Calculated properties

With r2SCAN, we obtain for BCuS₂ [#4] (temperature: 300 K) a cubic forces at classical thermal displacements percent of harmonic of 18, a four phonon percent of heat carrying phonons scattering of 41 and a tunnelling percent of conductivity of 6.
Calculations on holes in the valence band of Ag₂Cl₄Pd [#64] with r2SCAN + spin-orbit coupling (remark: The undoped crystal's own electrons and holes change the coefficient by 10 μV/K or more up to 10¹⁸ per cm³ at 900 K, and the second set's often at heavier doping and lower temperature too. Those values hang on the gap, and on giving electrons and holes the same relaxation time. r2SCAN usually makes a gap too narrow. HSE06 gives these bands a gap of 2.32 eV) yield a highest power factor over relaxation time (300 K) of 17 ×10¹⁰ W/(m K² s), a highest power factor over relaxation time (600 K) of 38 ×10¹⁰ W/(m K² s) and a highest power factor over relaxation time (900 K) of 47 ×10¹⁰ W/(m K² s).
With r2SCAN, we obtain for ScFe4In [F-43m] a shear modulus of 65.6 GPa, a Young's modulus of 164 GPa, a Poisson ratio of 0.25, a density of 7.16 g/cm³, a hydrostatic bulk modulus of 108 GPa and a universal anisotropy index of 0.39.
With r2SCAN, we obtain for HfTiAl2 [P4/mmm] a states at Fermi level with spin-orbit coupling of 0.75 per eV per atom and a cohesive energy with spin-orbit coupling of 4.86 eV/atom.